Computed values

compound; symmetry; functional; direct absorption onset at α = 1 μm⁻¹ [eV]; theoretical absorption threshold measured from the band-gap energy [eV]; direct absorption onset at α = 10 μm⁻¹ [eV]; direct optical absorption coefficient α at λ = 589 nm [per μm]; maximum theoretical PV efficiency for a 0.5-micrometer-thick absorber (direct absorption only) [%]
RbLi2PbF5; P4/mmm; r²SCAN shifted to the HSE06 gap; 5.99; 0.01; 6.01; 0.00; 0.0
KVOF3; C2/m, #12; r²SCAN+U shifted to the HSE06 gap; 4.37; 0.01; 6.89; 0.00; 0.0
La2GeO4(CO3); P-1, #2; r²SCAN shifted to the HSE06 gap; 6.48; 0.30; 6.99; 0.00; 0.0
Na2Cu2Si4O11·2H2O; P-1, #2; r²SCAN shifted to the HSE06 gap; 4.51; 0.01; 4.53; 0.00; 0.0
Cs2NaSbF6; R-3m, #166; r²SCAN shifted to the HSE06 gap; 5.37; 0.04; 5.41; 0.00; 0.0
LiLaNp2O8; Cmmm, #65; r²SCAN shifted to the HSE06 gap; 4.02; 0.66; 4.36; 0.00; 0.3
Cs2Ag2MnBr6; R-3m, #166; r²SCAN+U+rVV10 shifted to the HSE06 gap; 3.20; 0.40; 3.88; 0.00; 2.7
BaMg3(CO3)4; R32, #155; r²SCAN shifted to the HSE06 gap; 7.07; 0.26; 8.18; 0.00; 0.0
CuGaI3Cl; P1; r²SCAN+rVV10 shifted to the HSE06 gap; 3.19; 0.04; 3.42; 0.00; 2.8
Cs3KI4; Cmmm, #65; r²SCAN+rVV10 shifted to the HSE06 gap; 4.93; 0.02; 5.45; 0.00; 0.0
Gd3AlS6; Cmc21; r²SCAN shifted to the HSE06 gap; 3.28; 0.15; 3.59; 0.00; 2.4
CsP3O8; P-3, #147; r²SCAN shifted to the HSE06 gap; 7.89; 0.70; 8.19; 0.00; 0.0
CaAg2V4O12; P4/nbm, #125; r²SCAN shifted to the HSE06 gap; 3.12; 0.00; 3.20; 0.00; 3.2
Ba3Ca2Si2N6; C2/c, #15; r²SCAN shifted to the HSE06 gap; 3.10; 0.47; 3.59; 0.00; 3.2
K2Fe(SO4)2·2H2O; P-1, #2; r²SCAN+U shifted to the HSE06 gap; 5.70; 1.35; 6.28; 0.00; 0.0
RbAgCoCl4; P21/m, #11; r²SCAN+U+rVV10 shifted to the HSE06 gap; 4.37; 0.13; 4.70; 0.00; 0.0
CsLi2Cl2F; Cmcm; r²SCAN+rVV10 shifted to the HSE06 gap; 6.93; 0.13; 7.70; 0.00; 0.0
Ba2Ac2S5; Cmce, #64; r²SCAN+rVV10 shifted to the HSE06 gap; 3.14; 0.10; 4.07; 0.00; 2.7
TlMnVF6; C2, #5; r²SCAN+U shifted to the HSE06 gap; 3.61; 0.11; 7.62; 0.00; 0.5
K2LiIrH6; P-3m1; r²SCAN shifted to the HSE06 gap + SOC; 4.77; 0.43; 5.90; 0.00; 0.0
C13H12O3; P21, #4; r²SCAN+rVV10 shifted to the HSE06 gap; 3.83; 0.07; 3.88; 0.00; 0.2
C19H15N3O3; P-1, #2; r²SCAN+rVV10 shifted to the HSE06 gap; 3.28; 0.05; 3.38; 0.00; 2.3
Na4V2O7; C2/m, #12; r²SCAN shifted to the HSE06 gap; 5.01; 0.09; 5.14; 0.00; 0.0
LiTl2MnF6; I4/mmm, #139; r²SCAN+U shifted to the HSE06 gap; 3.15; 0.10; 5.96; 0.00; 2.1
CsNaZnS2; C2/c; r²SCAN+rVV10 shifted to the HSE06 gap; 3.77; 0.11; 4.75; 0.00; 0.4
K2Ta4O11; R-3c, #167; r²SCAN shifted to the HSE06 gap; 5.06; 0.17; 5.25; 0.00; 0.0
EuAtBr; Pnma; r²SCAN+rVV10 shifted to the HSE06 gap; 3.34; 0.22; 4.13; 0.00; 2.1
LiCa3RuO6; R-3c, #167; r²SCAN shifted to the HSE06 gap; 2.85; 0.00; 2.97; 0.00; 5.6
Cs2KPuCl6; P21/c, #14; r²SCAN+rVV10 shifted to the HSE06 gap; 6.05; 2.28; 6.33; 0.00; 0.0
Li4AgBr5; P3m1, #156; r²SCAN+rVV10 shifted to the HSE06 gap; 3.76; 0.30; 6.03; 0.00; 0.6
C18H15Cl2NO3; P-1, #2; r²SCAN+rVV10 shifted to the HSE06 gap; 3.44; 0.17; 3.44; 0.00; 1.4
Li2CoAlO4; C2/m, #12; r²SCAN+U shifted to the HSE06 gap; 4.78; 0.23; 4.85; 0.00; 0.0